{"compound": "YNiSb", "space_group": "F-43m", "system": "Se on Sb's site", "method": "r2SCAN with HSE06 band edges", "(0/+) donor level above the valence band [eV]": 0.41, "(0/+) donor level below the conduction band [eV]": 0.03}
{"compound": "α-Si₃N₄", "system": "Li incorporated on the Si sublattice, 6c lattice site at (0.08, 0.51, 0) in reduced coordinates", "method": "HSE06 hybrid DFT", "(−/0) acceptor level above the valence band [eV]": 0.99, "(−/0) acceptor level below the conduction band [eV]": 5.15, "(3−/−) transition level above the valence band [eV]": 2.70, "(3−/−) transition level below the conduction band [eV]": 3.44}
{"compound": "orthorhombic Ag₂SnSeS₂", "space_group": "Cmc2₁, no. 36", "system": "Ag-on-Sn antisite", "method": "HSE06 hybrid DFT", "(0/+) donor level above the valence band [eV]": 0.09, "(0/+) donor level below the conduction band [eV]": 0.95}
{"compound": "SrBe3O4", "space_group": "P-62c", "system": "Li on Sr's site", "method": "r2SCAN with HSE06 band edges", "remark": "further charges may be stable", "(−/0) acceptor level above the valence band [eV]": 1.62, "(−/0) acceptor level below the conduction band [eV]": 4.11}
{"compound": "orthorhombic CaZnO₂", "space_group": "Pna2₁, no. 33", "system": "vacant O site, 4a position with (x, y, z) = (0.1, 0.14, 0.45)", "method": "HSE06 hybrid DFT", "remark": "further charges may be stable", "(+/2+) double donor level above the valence band [eV]": 2.14, "(+/2+) double donor level below the conduction band [eV]": 1.70, "(0/+) donor level above the valence band [eV]": 2.35, "(0/+) donor level below the conduction band [eV]": 1.49}
{"compound": "Cd2SeS", "space_group": "P3m1", "system": "interstitial H", "method": "r2SCAN+rVV10 with HSE06 band edges", "remark": "further charges may be stable", "(−/+) transition level above the valence band [eV]": 1.68, "(−/+) transition level below the conduction band [eV]": 0.05}
{"compound": "monoclinic HfO2", "space_group": "P21/c", "system": "C on O's site next to In on Hf's site", "method": "PBE0", "remark": "the host may rearrange around C_O–In_Hf(+2)", "(2+/3+) triple donor level above the valence band [eV]": 3.21, "(0/2+) transition level above the valence band [eV]": 3.50}
{"compound": "CrVO4-type InPO4", "space_group": "Cmcm", "system": "S on O's site, site 8g at 0.24 0.47 0.25", "method": "r2SCAN with HSE06 band edges", "(0/+) donor level above the valence band [eV]": 0.93, "(0/+) donor level below the conduction band [eV]": 3.53}
{"compound": "lithiowodginite (LiTa₃O₈)", "system": "C incorporated on the O sublattice, frac. coords [0.12, 0.32, 0.08], Wyckoff symbol 8f", "method": "r2SCAN with HSE06 band edges", "(2+/4+) transition level above the valence band [eV]": 2.68, "(2+/4+) transition level below the conduction band [eV]": 2.26, "(+/2+) double donor level above the valence band [eV]": 3.06, "(+/2+) double donor level below the conduction band [eV]": 1.88}
{"compound": "alpha-quartz GeO₂", "space_group": "P3₁21, no. 152", "system": "S incorporated on the O sublattice", "method": "r2SCAN with HSE06 band edges", "remark": "further charges may be stable", "(3+/4+) transition level above the valence band [eV]": 1.22, "(3+/4+) transition level below the conduction band [eV]": 4.24, "(+/3+) transition level above the valence band [eV]": 1.34, "(+/3+) transition level below the conduction band [eV]": 4.13, "(0/+) donor level above the valence band [eV]": 1.70, "(0/+) donor level below the conduction band [eV]": 3.77}
{"compound": "alpha-Sr₃(PO₄)₂", "space_group": "R-3m, no. 166", "system": "Li interstitial", "method": "HSE06 hybrid DFT", "remark": "further charges may be stable", "(0/+) donor level above the valence band [eV]": 6.57, "(0/+) donor level below the conduction band [eV]": 0.87}
{"compound": "trigonal GaGeO₃", "space_group": "P-31m, no. 162", "system": "vacant O site", "method": "r2SCAN with HSE06 band edges", "(+/2+) double donor level above the valence band [eV]": 1.40, "(+/2+) double donor level below the conduction band [eV]": 2.53, "(0/+) donor level above the valence band [eV]": 1.64, "(0/+) donor level below the conduction band [eV]": 2.29}